TlCd(NO2)3 (space group R3); r2SCAN (remark: signs depend on the cell's orientation); piezoelectric matrix element d$_{11}$ (strain-charge form): -5.6 pC/N; piezoelectric matrix element d$_{14}$ (strain-charge form): 1.9 pC/N; piezoelectric matrix element d$_{15}$ (strain-charge form): -2.8 pC/N; piezoelectric matrix element d$_{22}$ (strain-charge form): -0.8 pC/N; piezoelectric matrix element d$_{31}$ (strain-charge form): -1.3 pC/N; piezoelectric matrix element d$_{33}$ (strain-charge form): -2.1 pC/N
hexagonal Sr$_{5}$P$_{3}$H (space group P6$_{3}$/mcm, No. 193), (0001) slab; r2SCAN+rVV10 (remark: may be polar); surface energy: 0.91 J/m^2